SiC2N2O6F6 (P-3m1) by r2SCAN+rVV10 => formation energy -1.66 eV per atom
ZrSi2-type HfSi2 by DFT (r2SCAN) => formation energy -0.56 eV per atom
ZnPtSeO6 (P-31c) by r2SCAN+rVV10 => formation energy -0.89 eV per atom
K2TeSe2 (Cmc2_1, orthorhombic) by r2SCAN+rVV10 => formation energy -0.98 eV per atom